In3S4 [Fd-3m, No. 227] ([001] axis strained uniaxially by +1%) was studied in r2SCAN-L, where its density of states within about 0.4 eV of the Fermi energy equals 0.346 states/eV per atom.
Within mBEEF, Pt substituting for Ir in IrSn2 [Fm-3m] (1 in 8) is found to have a density of states within about 0.4 eV of the Fermi energy of 0.404 states/eV per atom.
Vanadium incorporated on the tantalum sublattice (17-fold site) in Ta5Si3N [P6_3/mcm, No. 193] (with 5% vanadium) was studied in r2SCAN meta-GGA, where its density of states within about 0.4 eV of the Fermi energy equals 0.368 states/eV per atom.
Within vdW-DF-cx, Ir3Ge [I4/mcm, No. 140] is found to have a density of states within about 0.4 eV of the Fermi energy of 0.646 states/eV per atom.
Within MN15-L, TaTcIrAl [F-43m, No. 216] is found to have a density of states within about 0.4 eV of the Fermi energy of 0.057 states/eV per atom.
The point defect Pd_Si (12-fold site) in titanium disilicide (TiSi2) [C2/c, No. 15] (1 of 20 replaced) was studied in DFT (PBEsol), where its density of states within about 0.4 eV of the Fermi energy equals 0.363 states/eV per atom.
Within optPBE-vdW, Nb2Ni [Fmmm, No. 69] (Fmmm-ordered) is found to have a density of states within about 0.4 eV of the Fermi energy of 0.901 states/eV per atom.
YCo2GeAs [Fmm2, No. 42] was studied in WC, where its density of states within about 0.4 eV of the Fermi energy equals 0.634 states/eV per atom, its degree of spin polarisation around EF equals 8.55 % and its largest atomic spin magnetic moment equals 0.639 μ_B.
Within TM, Ba5YC6 [C2/m, No. 12] (pressurized to 2 GPa) is found to have a density of states within about 0.4 eV of the Fermi energy of 1.125 states/eV per atom.
The point defect Zr_La in La2Rh3AuSb4 [C222, No. 21] (1 of 6 replaced) was studied in HSE06 hybrid DFT, where its density of states within about 0.4 eV of the Fermi energy equals 0.311 states/eV per atom.
Within HSE06 hybrid DFT, the point defect V_Pt^{×} in La4Pt [I4/m, No. 87] (25 atoms per supercell) is found to have a density of states within about 0.4 eV of the Fermi energy of 1.088 states/eV per atom.
Within v2-sregTM, FeIr5 [Cmmm, No. 65] (ε = +2.4% along [100], all other strain components zero) is found to have a density of states within about 0.4 eV of the Fermi energy of 1.027 states/eV per atom and a largest atomic spin magnetic moment of 2.895 μ_B.